Simulation summary

Formula  Space group  Method  Conventional cell volume [Å³]  Number of formula units Z  Volume per atom [Å³]
cubic Cu$_3$As (tricopper arsenide)  Pm$\bar{3}$m, cubic  r2SCAN  92.95  1  23.24